cubic magnesium aluminate (100) on an orthorhombic cobalt sulfarsenide (010) substrate was studied in r²SCAN+rVV10, where its shortest interatomic distance across the interface equals 1.96 angstrom.
Cs3VO(CO3)(O2)2 (space group Cm) was studied in r²SCAN, where its B/G ratio equals 2.82, its longitudinal sound velocity equals 3.09 km s⁻¹, its transverse acoustic velocity equals 1.52 km s⁻¹, its vm equals 1.71 km s⁻¹, its T_Debye equals 190 K and its amorphous limit of the lattice thermal conductivity equals 0.48 W/m·K.
RbNa2MnCl6 (space group P1, No. 1) was studied in r²SCAN+U+rVV10, where its Mn–Cl nearest-neighbor distance equals 2.32 angstrom, its Na–Cl nearest-neighbor distance equals 2.63 angstrom and its Rb–Cl nearest-neighbor distance equals 3.08 angstrom.
U2Ni2In (space group P4/mbm, No. 127) was studied in DFT-LDA, where its volume per atom equals 17.7 Å3/atom.
Ti3Sn (space group Cmcm, No. 63) ((001) in-plane biaxial strain of -3%) was studied in GGA-PBEsol, where its density of states N(E) averaged over approximately EF ± 0.2 eV equals 0.933 states/eV per atom, its E(ε) − E(0) equals 25.56 meV atom⁻¹ and its mean biaxial stress (tension positive) equals -8.372 GPa.
Hf2MnFe5B2 (space group P4/mbm, No. 127) was studied in r²SCAN, where its electronic density of states N(EF) with SO coupling equals 0.50 per eV per atom and its E_coh (SOC) equals 5.29 eV/atom.
The (101) surface of SrNi2Sn2 (space group P4/nmm) (ending in half a plane of Sr over NiSn) was studied in r²SCAN, where its surface energy γ equals 1.04 J/m2.
A random alloy of Gd0.375Ca0.625TiO3 (space group Pnma, No. 62) was studied in r²SCAN+U, where its formation energy per atom equals -3.49 eV/atom.
Within r²SCAN+rVV10, Ba8As5 (space group C2/m, No. 12) is found to have a ρ_calc of 4.05 g/cm³.
Within r²SCAN, Sr3Cu2Ga4(20-1) (space group C2/m, No. 12) (terminated by a half-occupied layer of Sr, with Cu beneath) is found to have a Δz of surface Sr (positive away from the slab center) of -0.20 angstrom.
Within r²SCAN+U, MnCrO3 (space group P-1) is found to have a C11 of 335 GPa, a C12 of 151 GPa, a C13 of 153 GPa, a C22 of 301 GPa, a C23 of 143 GPa and a C33 of 318 GPa.
Mg3SSeTe (space group Cm, No. 8) was studied in r²SCAN+D4 (remark: doubtful: it includes the strain energy of another functional's geometry), where its formation energy per atom equals -1.39 eV/atom.
Within r²SCAN+rVV10 shifted to the HSE06 gap, LiUBr4 (space group C2/m, No. 12) is found to have a theoretical energy difference ΔE (absorption onset minus band gap) of 0.05 eV, a direct absorption edge (α = 10 μm⁻¹) of 5.84 eV, a direct contribution to the absorption coefficient at 589 nm of 0.00 per μm and a limiting efficiency of a 0.5-micrometre-thick solar cell based on the direct absorption spectrum of 16.9 %.
Within r²SCAN, LaTa2Fe9 (space group R-3m, No. 166) is found to have a normalized volume derivative of the magnetic moment, (V/M)(dM/dV) of 1.01 and a hydrostatic bulk modulus of 149 GPa.
Within r²SCAN, AgZn2AlO4 (space group I-42m, No. 121) (remark: signs depend on the cell's orientation) is found to have an electronic contribution to the Pockels coefficient r63 of -4.87 pm/V and an electronic contribution to the Pockels coefficient r41 of -5.05 pm/V.
Within r²SCAN, NiIr5S8 (space group F-43m, No. 216) is found to have an Im ε_inter at ħω = 0.5 eV of 61, an Im ε_inter at ħω = 0.75 eV of 35, an Im ε_inter at ħω = 1 eV of 11, an Im ε_inter at ħω = 1.25 eV of 5.3, an Im ε_inter at ħω = 1.5 eV of 6.6 and an Im ε_inter at ħω = 2 eV of 8.0.